Formula & Space group & Method & Result \\
\hline
trigonal Hf$_3$Mn$_8$In & P3m1 & r2SCAN & largest spin moment within a sphere 3.36 μB \\
trigonal BiPdTeO$_6$ & P$\bar{3}$1c & r2SCAN & largest spin moment within a sphere 0.56 μB \\
monoclinic Fe$_2$SbCl$_8$ & C2/m & r2SCAN+U+rVV10 & largest spin moment within a sphere 3.59 μB \\
monoclinic Nb$_3$MoSe$_8$ & Pm & r2SCAN+rVV10 & largest spin moment within a sphere 0.50 μB \\
monoclinic Na$_2$ScPaTe$_4$ & P2/m & r2SCAN+rVV10 & largest spin moment within a sphere 1.33 μB \\
Cu$_3$B$_7$O$_{13}$I boracite & - & r2SCAN+U & largest spin moment within a sphere 0.77 μB; mean spin splitting in the top 1 eV of filled states 0.001 eV; mean spin splitting in the bottom 1 eV of empty states 0.00 eV; best other order less best altermagnet 1.7 meV per magnetic atom \\
Cl6 K2 Ru1 & C2/m, No. 12 & r2SCAN+rVV10 & largest spin moment within a sphere 1.32 μB \\
hexagonal La$_3$CrWO$_6$S$_3$ & P6$_3$/m & r2SCAN & largest spin moment within a sphere 2.54 μB; mean spin splitting in the top 1 eV of filled states 0.005 eV; mean spin splitting in the bottom 1 eV of empty states 0.013 eV; best other order less best altermagnet 0.0 meV per magnetic atom \\